KSmF4 (space group Pnma, No. 62), at 600 kelvin; r2SCAN meta-GGA; lattice contribution to the thermal conductivity along a within one grain of size 100 nm 1.4 W/(m·K); intragrain lattice thermal conductivity along b for a grain size of 100 nm 2.0 W/(m·K); κ_L ∥ c (within one 100 nm grain) 0.94 W/(m·K)
Sr4AlTaO8 (space group Cmmm), at 300 K; r2SCAN meta-GGA; lattice contribution to the thermal conductivity along a within one grain of size 100 nm 4.7 W/(m·K); intragrain lattice thermal conductivity along b for a grain size of 100 nm 3.5 W/(m·K); κ_L ∥ c (within one 100 nm grain) 4.6 W/(m·K)
LiCo2O4 (space group P2/m, No. 10), at 300 kelvin; r²SCAN+U; lattice contribution to the thermal conductivity along a within one grain of size 100 nm 15 W/(m·K); intragrain lattice thermal conductivity along b for a grain size of 100 nm 20 W/(m·K); κ_L ∥ c (within one 100 nm grain) 3.2 W/(m·K)
TaRh2 (space group Pnma, No. 62), at 600 kelvin; r2SCAN meta-GGA (remark: metallic, and in good metals electrons carry most of the heat; the lattice part leaves out scattering by electrons, so may be too high); lattice contribution to the thermal conductivity along a within one grain of size 100 nm 2.3 W/(m·K); intragrain lattice thermal conductivity along b for a grain size of 100 nm 1.4 W/(m·K); κ_L ∥ c (within one 100 nm grain) 1.7 W/(m·K)
Sr3CaPtO6 (space group R-3c, No. 167), at 300 kelvin; r2SCAN meta-GGA; lattice contribution to the thermal conductivity along a within one grain of size 100 nm 3.6 W/(m·K); intragrain lattice thermal conductivity along b for a grain size of 100 nm 3.6 W/(m·K); κ_L ∥ c (within one 100 nm grain) 5.1 W/(m·K)
SrCaGe (space group Pnma), at 300 K; r2SCAN meta-GGA; lattice contribution to the thermal conductivity along a within one grain of size 100 nm 1.3 W/(m·K); intragrain lattice thermal conductivity along b for a grain size of 100 nm 1.5 W/(m·K); κ_L ∥ c (within one 100 nm grain) 1.5 W/(m·K)
La2MnCuAs2O2 (space group P-4m2, No. 115), at 600 kelvin; r2SCAN meta-GGA (remark: metallic, and in good metals electrons carry most of the heat; the lattice part leaves out scattering by electrons, so may be too high); lattice contribution to the thermal conductivity along a within one grain of size 100 nm 3.0 W/(m·K); intragrain lattice thermal conductivity along b for a grain size of 100 nm 3.0 W/(m·K); κ_L ∥ c (within one 100 nm grain) 0.80 W/(m·K)
ScIn(AsO4)2 (space group I-4m2), at 600 K; r2SCAN meta-GGA; lattice contribution to the thermal conductivity along a within one grain of size 100 nm 2.8 W/(m·K); intragrain lattice thermal conductivity along b for a grain size of 100 nm 2.8 W/(m·K); κ_L ∥ c (within one 100 nm grain) 3.4 W/(m·K)
Sr4SnO6 (space group R-3c, No. 167), at 600 kelvin; r2SCAN meta-GGA; lattice contribution to the thermal conductivity along a within one grain of size 100 nm 1.5 W/(m·K); intragrain lattice thermal conductivity along b for a grain size of 100 nm 1.5 W/(m·K); κ_L ∥ c (within one 100 nm grain) 2.2 W/(m·K)
weberite-type Sm3TaO7 (space group C2221, No. 20), at 300 kelvin; r2SCAN meta-GGA; lattice contribution to the thermal conductivity along a within one grain of size 100 nm 1.7 W/(m·K); intragrain lattice thermal conductivity along b for a grain size of 100 nm 2.0 W/(m·K); κ_L ∥ c (within one 100 nm grain) 2.9 W/(m·K)
rhombohedral La2CoMnO6, at 300 kelvin; r²SCAN+U; lattice contribution to the thermal conductivity along a within one grain of size 100 nm 2.0 W/(m·K); intragrain lattice thermal conductivity along b for a grain size of 100 nm 2.0 W/(m·K); κ_L ∥ c (within one 100 nm grain) 2.4 W/(m·K)
MnP2S6 (space group C2, No. 5), at 300 kelvin; r²SCAN+rVV10; lattice contribution to the thermal conductivity along a within one grain of size 100 nm 7.9 W/(m·K); intragrain lattice thermal conductivity along b for a grain size of 100 nm 7.6 W/(m·K); κ_L ∥ c (within one 100 nm grain) 1.8 W/(m·K)
Sr2ZnAsN (space group P21/m), at 600 K; r2SCAN meta-GGA; lattice contribution to the thermal conductivity along a within one grain of size 100 nm 1.3 W/(m·K); intragrain lattice thermal conductivity along b for a grain size of 100 nm 2.2 W/(m·K); κ_L ∥ c (within one 100 nm grain) 1.0 W/(m·K)
Ba7Sn(BO3)6 (space group R-3), at 300 K; r2SCAN meta-GGA; lattice contribution to the thermal conductivity along a within one grain of size 100 nm 0.99 W/(m·K); intragrain lattice thermal conductivity along b for a grain size of 100 nm 0.99 W/(m·K); κ_L ∥ c (within one 100 nm grain) 1.1 W/(m·K)
Ni2CrTi3(PO4)6 (space group R3, No. 146), at 600 kelvin; r²SCAN+U; lattice contribution to the thermal conductivity along a within one grain of size 100 nm 2.1 W/(m·K); intragrain lattice thermal conductivity along b for a grain size of 100 nm 2.1 W/(m·K); κ_L ∥ c (within one 100 nm grain) 1.9 W/(m·K)
Cu3TaTe2S2 (space group Cmm2, No. 35), at 600 kelvin; r2SCAN meta-GGA; lattice contribution to the thermal conductivity along a within one grain of size 100 nm 1.7 W/(m·K); intragrain lattice thermal conductivity along b for a grain size of 100 nm 1.6 W/(m·K); κ_L ∥ c (within one 100 nm grain) 1.3 W/(m·K)
SrNi2F8 (space group C2, No. 5), at 300 kelvin; r²SCAN+U; lattice contribution to the thermal conductivity along a within one grain of size 100 nm 1.4 W/(m·K); intragrain lattice thermal conductivity along b for a grain size of 100 nm 1.9 W/(m·K); κ_L ∥ c (within one 100 nm grain) 2.3 W/(m·K)
Al2WO6 (space group P-31m, No. 162), at 300 kelvin; r2SCAN meta-GGA; lattice contribution to the thermal conductivity along a within one grain of size 100 nm 13 W/(m·K); intragrain lattice thermal conductivity along b for a grain size of 100 nm 13 W/(m·K); κ_L ∥ c (within one 100 nm grain) 14 W/(m·K)
Mg2Co3O8 (space group P-1, No. 2), at 600 kelvin; r²SCAN+U; lattice contribution to the thermal conductivity along a within one grain of size 100 nm 7.4 W/(m·K); intragrain lattice thermal conductivity along b for a grain size of 100 nm 7.9 W/(m·K); κ_L ∥ c (within one 100 nm grain) 5.3 W/(m·K)
ZnSnAsP (space group R3m, No. 160), at 600 kelvin; r2SCAN meta-GGA; lattice contribution to the thermal conductivity along a within one grain of size 100 nm 5.5 W/(m·K); intragrain lattice thermal conductivity along b for a grain size of 100 nm 5.5 W/(m·K); κ_L ∥ c (within one 100 nm grain) 2.3 W/(m·K)
NaTmS2 (space group R-3m, No. 166), at 300 kelvin; r2SCAN meta-GGA; lattice contribution to the thermal conductivity along a within one grain of size 100 nm 4.3 W/(m·K); intragrain lattice thermal conductivity along b for a grain size of 100 nm 4.3 W/(m·K); κ_L ∥ c (within one 100 nm grain) 1.1 W/(m·K)
Ba5PtSe4 (space group I4/mmm), at 600 K; r²SCAN+rVV10; lattice contribution to the thermal conductivity along a within one grain of size 100 nm 1.8 W/(m·K); intragrain lattice thermal conductivity along b for a grain size of 100 nm 1.8 W/(m·K); κ_L ∥ c (within one 100 nm grain) 0.89 W/(m·K)
Ti2Pt2GaSb (space group I-42d, No. 122), at 600 kelvin; r2SCAN meta-GGA; lattice contribution to the thermal conductivity along a within one grain of size 100 nm 4.2 W/(m·K); intragrain lattice thermal conductivity along b for a grain size of 100 nm 4.2 W/(m·K); κ_L ∥ c (within one 100 nm grain) 4.1 W/(m·K)
MnSn(PO4)2 (space group P21/m), at 600 K; r²SCAN+U; lattice contribution to the thermal conductivity along a within one grain of size 100 nm 2.1 W/(m·K); intragrain lattice thermal conductivity along b for a grain size of 100 nm 2.4 W/(m·K); κ_L ∥ c (within one 100 nm grain) 1.9 W/(m·K)